First-principles data

Crystal	Symmetry	Theory	Result
Bi6MoO12	R-3	r²SCAN	electrons per atom (filled shells, Bi 6s) 1.7; band centre from the valence band top (filled shells, Bi 6s) -8.14 eV; electrons per atom (filled shells, Bi 6p) 1.3; band centre from the valence band top (filled shells, Bi 6p) -3.64 eV; electrons per atom (filled shells, Mo 4d) 3.4; band centre from the valence band top (filled shells, Mo 4d) -4.41 eV
Ti2NiPt2CuZn2	P-4m2, #115	r²SCAN	resistivity times mean free path along worst axis 20.6 ×10⁻¹⁶ Ω m²